DFT results

When cubic PdCo2Ge in Fm-3m, cubic is calculated with DFT-PBEsol (remark: another spin order may be lower), the magnetic moment per formula unit is 2.46 μB.

We ran DFT-r2SCAN on hexagonal Be5Lu in P6/mmm, hexagonal and found that its magnetic moment is 0.00 μB per formula unit.

When tetragonal Re5Cr2W8 in P42/mnm, tetragonal is calculated with DFT-PBE (remark: another spin order may be lower), the total spin moment per formula unit is 2.6 μB.

We ran DFT-PBE on LiCa3OsO6 in R-3c (remark: in its own antiferromagnetic order) and found that its magnetic moment is 0.00 μB/formula unit.

We ran r2SCANh on triclinic Zn15Mg8BaS24 in P1, triclinic and found that its total magnetic moment is 0.00 μB/formula unit.

When triclinic Ba7Sr6CdO28 in P-1, triclinic is calculated with DFT-r2SCAN, the total magnetic moment is 0.00 μB/formula unit.

When tetragonal SnInCsTe4 in I-4, tetragonal is calculated with DFT-r2SCAN, the total magnetic moment is 0.00 μB/formula unit.

When monoclinic Fe2NiNa2O5 in P2/m, monoclinic is calculated with r2SCAN+U (remark: the magnetic order is undecided), the net moment is 5.0 μB/formula unit.

When rhombohedral Ga2BiTe2 in R3m, rhombohedral is calculated with HSE06+D3, the magnetic moment is 0.00 μB/formula unit.

When trigonal Co2CdO3 in P3m1, trigonal is calculated with DFT-PBEsol (remark: not the ground state), the net moment is 5.84 μB/formula unit.

We ran r2SCAN+rVV10 on rhombohedral PbNa3Te in R-3m, rhombohedral and found that its net moment per formula unit is 0.00 μB.

When rhombohedral Nd2SiI2 in R-3m, rhombohedral is calculated with HSE06+D3 (remark: 4f moments left out), the total spin moment is 0.00 μB/formula unit.